DFT results

atom of cadmium dislodged from its site in a GaSb lattice held at −2.5% strain; PBEsol Born-Oppenheimer dynamics with relativistic knock-on kinematics; threshold electron energy for displacement: 242 keV